compound  space group  case  functional  remark  result
NiPt2O6  P-31m  -  r2SCAN+U  -  formation energy -0.68 eV/atom
MgAgAs-type ScAuSn  -  neutral vacant Sn site, Sn-rich  r2SCAN  ends as Au on Sn's site beside a vacancy of Au  unrelaxed defect formation energy 3.94 eV; change in total magnetization 0.0 μ_B
C22H28CuN2O10  P-1  -  r2SCAN+rVV10  -  mean atomic spin moment of copper including its induced spin density 1 μ_B
RhPt  Pm-3m  -  TPSS  -  average volume per atom 14.9 Å^3/atom